Simulation summary

At the SevenNet-l3i5 (machine-learned potential) level, rhombohedral TiBaO<sub>3</sub> shows a cell volume V (hexagonal axes) of 203.3 Å³ and a number of formula units Z of 3.
According to MS-PBEl, monoclinic CdSr<sub>2</sub>BaTe<sub>4</sub> (space group P2/m) has a unit-cell volume (8 atoms) of 306.6 Å³ and a volume per atom of 38.32 Å³.